First-principles data

Formula	Symmetry	Theory	Resistivity times mean free path, ρλ (mean over directions) [10⁻¹⁶ Ω m²]	Resistivity times mean free path, ρλ (in the basal plane) [10⁻¹⁶ Ω m²]	Resistivity times mean free path, ρλ (along c) [10⁻¹⁶ Ω m²]	Poisson's ratio (Hill average)	Longitudinal speed of sound in a polycrystal [km/s]	Transverse speed of sound in a polycrystal [km/s]
ZrNbCN	P3m1	PBEsol	21.37	29.03	13.98	0.261	8.068	4.587
trigonal Nb$_{2}$Mo	P$\bar{3}$m1	PBEsol	5.623	5.589	5.691	0.377	5.534	2.459